Simulation summary

Nb2PdSe2S4 (#12); r²SCAN + spin-orbit coupling (remark: The undoped crystal's own electrons and holes change the coefficient by 10 μV/K or more up to 10²¹ per cm³ at 300 K, up to 10²¹ at 600 K and up to 10²¹ at 900 K, and the second set's often at heavier doping and lower temperature too. Those values, of which some even have their sign reversed, hang on the overlap, and on giving electrons and holes the same relaxation time. r2SCAN can close a real gap); S (undoped, τ ∝ 1/DOS, 300 K) -19 μV K⁻¹
Bi2Ge3S6 (#12); r²SCAN + spin-orbit coupling (remark: The undoped crystal's own electrons and holes change the coefficient by 10 μV/K or more up to 10¹⁸ per cm³ at 300 K, up to 10¹⁹ at 600 K and up to 10²⁰ at 900 K, and the second set's often at heavier doping and lower temperature too. Those values, of which some even have their sign reversed, hang on the gap, and on giving electrons and holes the same relaxation time. r2SCAN usually makes a gap too narrow. HSE06 gives these bands a gap of 0.38 eV); S (undoped, τ ∝ 1/DOS, 300 K) -57 μV K⁻¹; S (undoped, τ ∝ 1/DOS, 600 K) -104 μV K⁻¹; S (undoped, τ ∝ 1/DOS, 900 K) -92 μV K⁻¹
K2PtBr4 (#123); r²SCAN + spin-orbit coupling (remark: The undoped crystal's own electrons and holes change the coefficient by 10 μV/K or more up to 10¹⁸ per cm³ at 900 K, and the second set's often at heavier doping and lower temperature too. Those values hang on the gap, and on giving electrons and holes the same relaxation time. r2SCAN usually makes a gap too narrow. HSE06 gives these bands a gap of 2.53 eV); S (undoped, τ ∝ 1/DOS, 900 K) -836 μV K⁻¹
NaNbS2 (P63/mmc); r²SCAN + spin-orbit coupling (remark: The undoped crystal's own electrons and holes change the coefficient by 10 μV/K or more up to 10¹⁹ per cm³ at 900 K, and the second set's often at heavier doping and lower temperature too. Those values hang on the gap, and on giving electrons and holes the same relaxation time. r2SCAN usually makes a gap too narrow. HSE06 gives these bands a gap of 1.12 eV); S (undoped, τ ∝ 1/DOS, 600 K) 512 μV K⁻¹; S (undoped, τ ∝ 1/DOS, 900 K) 328 μV K⁻¹